Calculated properties

PBE0 gives YBa4SbO8 in Cmmm a calculated energy band gap of 5.44 eV.

HSE predicts that CaHf2(CN2)2N2 in R-3m has a calculated energy band gap of 3.76 eV.

DD-r2SCANH with spin-orbit coupling gives monoclinic GaTe in C2/m a calculated energy band gap of 1.78 eV. Experiment gives it a band gap of 1.8 eV (layered, 0 K).

GGA-PBEsol gives Nb2FeO6(0 1 0) surface in C2/m (d_slab = 5.6 Å) (remark: doubtful: the gap is so narrow that the bands may be crossed or inverted) a calculated energy band gap of 0.10 eV. As measured, bulk Nb2FeO6 (columbite, Pbcn) has an optical gap of 2.08 eV (Fe2+ to Nb5+ charge-transfer transition).

HSE predicts that PbSr2Sb2 in Cmc21 has a calculated energy band gap of 0.61 eV.

vdW-DF3-opt2 gives Pb3ZnSeTe3 in Cm (on the lattice of Cd3ZnSeTe3) a calculated energy band gap of 0.42 eV.

HSE gives Tl2Na3Br5 in C2/m a calculated energy band gap of 4.34 eV.

HSE predicts that Rh3VS4 in P-43m has a calculated energy band gap of 0.00 eV.

r2SCAN0 gives B20 MnSi a calculated energy band gap of 0.00 eV. Experimentally, MnSi (P213) has a band gap of 0 eV (a metal, no gap).

HSE gives Pa2SrK2O7 in I4/mmm a calculated energy band gap of 5.17 eV.

HSE gives TlInUCl6 in P-31c a calculated energy band gap of 2.69 eV.

r²SCAN gives Sc5La5Si6 in Amm2 a calculated energy band gap of 0.00 eV.

HSE gives a random alloy of GdV0.75Ga0.25O3 in Pnma a calculated energy band gap of 2.49 eV.

HSE predicts that RuNbTa2 in P4/mmm ((100) plane strained biaxially by -0.75%) has a calculated energy band gap of 0.00 eV.

HSE gives MoTaO4 in P-421m a calculated energy band gap of 1.97 eV.

HSE gives C6H12CaN4O9S2 in P-1 a calculated energy band gap of 5.94 eV.